DFT results

r2SCAN meta-GGA run on tetragonal SnZrTiHf [P4mm, tetragonal] finished: unit-cell volume = 83.50 Å³, number of formula units Z = 1
r2SCAN meta-GGA run on HfPd2P2 [P-3m1] finished: unit cell volume (5 atoms) = 81.77 Å³, volume per atom = 16.35 Å³
PET-OMat-S (machine-learned potential) run on orthorhombic plutonium disilicide (PuSi2) [Cmmm, orthorhombic] finished: conventional cell volume (Z = 2) = 110.6 Å³
r2SCAN+SOC run on monoclinic ordered Ru3Zn2Si0.5Ge0.5 [C2/m, monoclinic] finished: cell volume = 317.9 Å³, number of atoms in the cell = 24, volume per atom = 13.25 Å³
rVV10 run on monoclinic ordered GeS1.5Se0.5 [Pm, monoclinic] finished: unit-cell volume (6 atoms) = 127.5 Å³, volume per atom = 21.25 Å³
r2SCAN meta-GGA run on trigonal Zr7Sb2N6 [P-3m1, trigonal] finished: unit cell volume = 227.4 Å³, number of atoms in the cell = 15
DFT-LDA run on cubic NbCu3O4 [P-43m, cubic] finished: unit cell volume (8 atoms) = 126.4 Å³
r2SCAN meta-GGA run on WB6O12 [R-3] finished: volume of the unit cell (hexagonal axes, Z = 3) = 803.7 Å³
r2SCANh+SOC run on tetragonal Ag5LaF8 [I-4m2, tetragonal] finished: unit cell volume (28 atoms) = 427.4 Å³
GGA-PBE run on tetragonal NiPt2Fe [P4/mmm, tetragonal] finished: conventional cell volume = 55.01 Å³, number of atoms in the cell = 4
GGA-PBEsol run on rhombohedral Lu8C3N [R-3m, rhombohedral] finished: cell volume (hexagonal axes, 36 atoms) = 697.0 Å³, volume per atom = 19.36 Å³
r2SCAN meta-GGA run on hexagonal Pt3Ni2Ca [P6/mmm, hexagonal] finished: unit-cell volume (6 atoms) = 98.34 Å³
GGA-PBE run on orthorhombic scandium orthotantalate (ScTaO4) [Cmmm, orthorhombic] finished: cell volume (12 atoms) = 146.3 Å³
PET-MAD-S 1.6+D3(BJ) (machine-learned potential) run on monoclinic TiHf2S3Se3 [Cm, monoclinic] finished: cell volume V (Z = 2) = 406.1 Å³
MS2 run on A15 vanadium-gallium finished: unit-cell volume = 108.6 Å³, number of formula units Z = 2
DFT-LDA run on tetragonal SnBa2Si2O8 [P4bm, tetragonal] finished: unit cell volume = 378.6 Å³, number of atoms in the cell = 26, volume per atom = 14.56 Å³
r2SCAN meta-GGA run on rhombohedral Pd2CoNiTe6 [R3, rhombohedral] finished: unit cell volume (hexagonal axes) = 699.0 Å³, number of atoms in the cell = 30
r2SCAN meta-GGA run on trigonal UPtCdO6 [P-31c, trigonal] finished: volume of the conventional unit cell (Z = 2) = 241.2 Å³, volume per atom = 13.40 Å³
r2SCAN+U run on rhombohedral silver vanadium trioxide (AgVO3) [R3m, rhombohedral] finished: unit-cell volume (hexagonal axes) = 168.5 Å³, number of atoms in the cell = 15
HSE06 hybrid DFT run on trigonal ZnGeTeO6 [P312, trigonal] finished: unit cell volume (Z = 1) = 97.47 Å³
r2SCAN+rVV10 run on Pt3Sn2OsTe6 [P-3m1] finished: unit-cell volume (12 atoms) = 296.5 Å³, volume per atom = 24.71 Å³
GGA-PBEsol run on orthorhombic GaCsTe2 [Ama2, orthorhombic] finished: conventional cell volume = 714.0 Å³, number of atoms in the cell = 16
MACE-MPA-0 (machine-learned potential) run on cubic NiMnO2 [Fd-3m, cubic] (remark: not the ground state) finished: conventional cell volume (Z = 16) = 683.4 Å³
optB86b-vdW run on Cd(NH3)I2 [R3m] finished: volume of the unit cell (hexagonal axes) = 512.8 Å³, number of atoms in the cell = 21
GGA-PBEsol run on trigonal lithium metaaluminate (LiAlO2) [P3m1, trigonal] finished: cell volume V = 39.81 Å³, number of atoms in the cell = 4, volume per atom = 9.953 Å³
r2SCAN meta-GGA run on BiMg2AlS5 [P3m1] finished: unit-cell volume (Z = 1) = 194.5 Å³
vdW-DF2 run on tetragonal Si7C [I-42m, tetragonal] finished: volume of the unit cell = 290.3 Å³, number of atoms in the cell = 16
r2SCAN+rVV10 run on orthorhombic Tl2CsBr4 [Cmcm, orthorhombic] finished: volume of the conventional unit cell = 1013 Å³, number of atoms in the cell = 28
optB88-vdW run on trigonal Sc6O [P-31m, trigonal] finished: cell volume = 143.3 Å³, number of atoms in the cell = 7
r2SCAN meta-GGA run on orthorhombic Pt4Ir3 [Imm2, orthorhombic] finished: cell volume = 207.4 Å³, number of formula units Z = 2
PET-MAD-S 1.6+D3(BJ) (machine-learned potential) run on monoclinic AuGaS3 [C2/c, monoclinic] finished: volume of the unit cell = 395.2 Å³, number of formula units Z = 4, volume per atom = 19.76 Å³
r2SCAN meta-GGA run on tetragonal Al5AgPd4 [P4/mmm, tetragonal] finished: volume of the conventional unit cell (Z = 1) = 145.7 Å³